Crystal & Space group & Method & Result \\
\hline
tripotassium vanadate & P2_13, cubic & r²SCAN & magnetic moment 0.00 μB/formula unit \\
Ti2LiS3Cl3 & P-31m, trigonal & rev-vdW-DF2 & net moment 0.00 μB/formula unit \\